First-principles data

| Crystal | Space group | Case | Theory | Remark | Result |
|---|---|---|---|---|---|
| AuGeSiP3 | Cm | - | optB88-vdW | - | DOS within ~0.2 eV of E_F 0.128 states/eV per atom |
| CuGeSbTe | R3m, No. 160 | on the lattice of CuGeAsTe | WC | - | DOS within ~0.2 eV of E_F 0.187 states/eV per atom; Fermi velocity averaged over the Fermi surface 5.547 10⁵ m/s |
| LaPtSn2Si | I4mm, No. 107 | - | PBEsol | - | DOS within ~0.2 eV of E_F 0.305 states/eV per atom |
| PtTaNbTe6 | Cm, No. 8 | +1.5% biaxial strain in the (001) plane | HSE06 | - | DOS within ~0.2 eV of E_F 0.195 states/eV per atom |
| Mg2Au2Ga | Immm, No. 71 | - | BLYP | doubtful: it relaxed to a cell whose proportions differ from the given one's by over 8% | DOS within ~0.2 eV of E_F 0.317 states/eV per atom |
| SrAu2In5 | C2/m | - | PBEsol | - | DOS within ~0.2 eV of E_F 0.345 states/eV per atom; Hill shear modulus 22.26 GPa; Young's modulus (Voigt–Reuss–Hill average) 59.37 GPa; ν_VRH 0.334; v_L (polycrystal) 3.144 km s⁻¹; transverse acoustic velocity v_T in polycrystalline form 1.571 km s⁻¹ |
| La2Rh4NiPdB2 | I4/mmm, No. 139 | -1.5% uniaxial strain along [001] | r2SCAN | - | DOS within ~0.2 eV of E_F 0.147 states/eV per atom; energy difference ΔE with respect to the unstrained lattice 2.349 meV/atom; applied uniaxial stress (σ > 0 for tension) -3.352 GPa |
| Zr6N5 | C2/m, No. 12 | (110)-oriented surface, 4.6 Å film | PBEsol | - | DOS within ~0.2 eV of E_F 0.701 states/eV per atom |
| Y2Cu2Ga | Cmmm | - | r2SCAN+rVV10 | - | DOS within ~0.2 eV of E_F 0.598 states/eV per atom |
| Fe2Co2Al | R-3m | - | PBEsol+SOC | - | DOS within ~0.2 eV of E_F 0.543 states/eV per atom; largest local magnetic moment (spin contribution) 2.505 Bohr magnetons; maximum absolute site-resolved orbital moment m_orb 0.057 Bohr magnetons |
| copper | - | - | MS-PBEl | - | DOS within ~0.2 eV of E_F 0.296 states/eV per atom; Fermi velocity averaged over the Fermi surface 10.98 10⁵ m/s |
| TaMoAs2 | P-3m1, No. 164 | (10-10)-oriented surface, 8.6 Å film | HSE06 | - | DOS within ~0.2 eV of E_F 0.588 states/eV per atom |